1. CuAgPO<sub>4</sub> (space group No. 82), at 300 K: r2SCAN meta-GGA lattice thermal conductivity κ<sub>L</sub> of an individual 100 nm crystallite along the a axis 2.0 W/mK, κ<sub>L</sub> along b in a single 100 nm grain 2.0 W/mK, lattice contribution to the thermal conductivity along c within one grain of size 100 nm 0.81 W/mK
2. C2H6TeI2 (space group C2/c): HSE06 hybrid DFT theoretical minimum direct band gap 2.25 eV, theoretical E<sub>g</sub> (with SOC) 2.09 eV, theoretical minimum direct band gap with spin-orbit coupling 2.11 eV
3. MnTaGe (space group No. 189): r2SCAN meta-GGA E<sub>form</sub> -0.34 eV atom⁻¹
4. InGaAs<sub>2</sub> (100) [zincblende (110)] on a rhombohedral BaTiO<sub>3</sub> (11-20) substrate: r²SCAN+rVV10 interfacial work of separation 1.09 J m⁻², minimum atom–atom distance between film and substrate 2.20 Å, interfacial dipole energy 1.25 eV
5. InAlNb<sub>4</sub>Hf<sub>4</sub> (space group No. 65): DFT (PBEsol) density of states N(E) averaged over approximately E<sub>F</sub> ± 0.2 eV 0.906 states/eV per atom, Voigt–Reuss–Hill shear modulus 49.28 GPa, Young's modulus (Voigt–Reuss–Hill average) 131.5 GPa, Poisson's ratio ν<sub>H</sub> in the Hill approximation 0.334, longitudinal wave speed c<sub>L</sub> in a polycrystal 4.320 km s⁻¹, polycrystalline transverse sound velocity 2.155 km s⁻¹
6. RhNiAl2 (space group P4/mmm), Pt substituting for Rh (next to 8 Al and 6 Ni), 8.33% Pt: r²SCAN+rVV10 density of states N(E) averaged over approximately E<sub>F</sub> ± 0.4 eV 0.478 states/eV per atom
7. UCe<sub>4</sub>S<sub>10</sub> (space group No. 87): HSE06 hybrid DFT theoretical bandgap energy 1.53 eV
8. TbTmS4 (space group Cm): r2SCAN meta-GGA d<sub>NN</sub>(S–S) 2.07 Å, Tm–S nearest-neighbor distance 2.69 Å, Tb–S nearest-neighbor distance 2.74 Å
9. AlGaHf<sub>4</sub>C<sub>2</sub> (space group No. 187): r2SCAN meta-GGA average Bader charge of Hf 1.63 e, average Bader charge of Ga -1.09 e, average Bader charge of Al -0.90 e, average Bader charge of C -2.26 e
10. BaZrSi2O7 (space group C2): r²SCAN+SOC electronic band gap at the r2SCAN+SOC level 4.89 eV
11. FeTi<sub>2</sub>H<sub>2</sub> (space group No. 139): OFR2 average volume per atom 9.2 Å³/atom
12. RbInCl2F2 (space group P4/mmm, no. 123): r²SCAN+rVV10 E<sub>form</sub> -2.38 eV atom⁻¹
13. AgGeSeS<sub>2</sub> (space group No. 12), isolated sheet, 2 layers: rVV10 cleavage energy E<sub>cl</sub> 0.41 J m⁻²
14. Cu<sub>2</sub>La<sub>2</sub>O<sub>2</sub>SeS (space group No. 99), hole-type charge carriers: r²SCAN+SOC Seebeck coefficient S at T = 900 K and doping concentration 1e+18 cm⁻³ 729 μV K⁻¹, Seebeck coefficient S at T = 900 K and doping concentration 1e+19 cm⁻³ 531 μV K⁻¹, Seebeck coefficient S at T = 900 K and doping concentration 1e+20 cm⁻³ 334 μV K⁻¹, Seebeck coefficient S at T = 900 K and doping concentration 1e+21 cm⁻³ 148 μV K⁻¹
15. HfN (hafnium nitride) (space group No. 189), -3% biaxial strain in the (0001) plane: DFT-LDA theoretical bandgap energy 0.00 eV [experimental value: unstrained HfN (Fm-3m): band gap = 0 eV (a metal, no gap)]
16. Co<sub>9</sub>GdSi<sub>4</sub> (space group No. 140): r2SCAN meta-GGA zz component of the Gd electric-field-gradient tensor in its principal axis system 5.38 ×10²¹ V/m², EFG asymmetry parameter η at the Gd site 0.00, absolute value of eQV_zz/h at the gadolinium nucleus 165 MHz, highest Gd NQR frequency 82.7 MHz, zz component of the Si electric-field-gradient tensor in its principal axis system -2.01 ×10²¹ V/m², EFG asymmetry parameter η at the Si site 0.65
17. LaH<sub>3</sub>S<sub>3</sub>O<sub>12</sub> (space group No. 173): r2SCAN meta-GGA E<sub>form</sub> -1.72 eV atom⁻¹
18. SnPtSc<sub>2</sub> (space group No. 11): PET-MAD-S 1.6 (machine-learned potential) E<sub>form</sub> -1.04 eV atom⁻¹
19. Cu<sub>4</sub>Na<sub>2</sub>S<sub>3</sub> (space group No. 12), zinc-on-copper substitution, site 4i at 0.09 0 0.01, in the growth that favours it most: r²SCAN with HSE06 band edges (remark: further charges may be stable) E<sub>f</sub>(q = +1, E<sub>F</sub> = E<sub>VBM</sub>) 0.77 eV, E<sub>f</sub>(q = -1, E<sub>F</sub> = E<sub>VBM</sub>) 2.01 eV
20. CoAl (cobalt aluminide) (space group No. 198): LDA (VWN) density of states N(E) averaged over approximately E<sub>F</sub> ± 0.4 eV 0.948 states/eV per atom
21. Lu2Co3NiSi4 (space group Ibam), Ibam order with 25% unlike pairs: r2SCAN meta-GGA density of states N(E) averaged over approximately E<sub>F</sub> ± 0.4 eV 0.546 states/eV per atom, energy relative to the C222 ordering -5.151 meV/atom
22. AlGaPbS<sub>4</sub> (space group No. 125): r2SCAN meta-GGA average volume per atom 23.5 Å³/atom
23. VAl<sub>2</sub>O<sub>5</sub> (space group No. 63): r²SCAN+U highest phonon frequency ω<sub>max</sub> 923 cm⁻¹, highest Γ-point LO phonon wavenumber 921 cm⁻¹, average phonon frequency 453 cm⁻¹, Debye temperature from the mean lattice vibrational frequency 870 K, largest gap in the phonon spectrum 0 cm⁻¹, zero-point energy 84.3 meV/atom
24. PtCsFrSb<sub>2</sub>(110) slab (space group No. 63): r²SCAN+rVV10 specific surface energy 0.26 J m⁻²
25. Ga<sub>2</sub>AgLiS<sub>4</sub> (space group No. 121): DFT (PBEsol) low-frequency dielectric constant 8.9
26. C<sub>11</sub>H<sub>13</sub>NO<sub>3</sub> (space group No. 4): r²SCAN+rVV10 average volume per atom 9.2 Å³/atom
27. SnC<sub>5</sub>Si<sub>2</sub> (space group No. 82): TASK direction-averaged hole mass m<sub>h</sub> (harmonic mean) 0.401 m₀
28. LaAgSe<sub>2</sub>O<sub>8</sub> (space group No. 164): r2SCAN meta-GGA 4p orbital population per Se atom (occupied states) 1.4, mean energy of the filled selenium 4p states measured from the valence band edge -5.84 eV, 2p orbital population per O atom (occupied states) 4.8, mean energy of the filled oxygen 2p states measured from the valence band edge -2.74 eV
29. Sr<sub>4</sub>GeTeI<sub>2</sub> (space group No. 10), +3% uniaxial strain along [100]: DFT (PBEsol) average volume per atom 37.6 Å³/atom
30. Mo<sub>2</sub>SnO<sub>8</sub> (space group No. 164), neutral vacancy on the oxygen sublattice, O-rich: r2SCAN meta-GGA ΔE<sub>f</sub> 4.13 eV
31. Zn<sub>4</sub>Mg<sub>2</sub>Sr (space group No. 139): r2SCAN meta-GGA bare Drude plasma energy 4.88 eV, smallest principal Drude plasma energy ħω_p 4.80 eV, lowest plasmon energy ħω_pl 11.59 eV, localised surface plasmon Q factor (−ε<sub>1</sub>/ε<sub>2</sub>) for 633 nm light 0.63, solar absorptance at zero transmittance 28 %, visible light transmittance of a 10 nm film 14 %
32. Mo(S<sub>0.7435</sub>O<sub>0.2565</sub>)<sub>2</sub> (space group No. 160), disordered solid solution: r²SCAN+rVV10 mixing enthalpy ΔH<sub>mix</sub> 46.1 meV/atom, ΔH<sub>mix</sub>/[x(1 − x)] 0.362 eV per shared site, density 4.97 g cm⁻³, excess volume over the linear Vegard interpolation between end members 5.3 %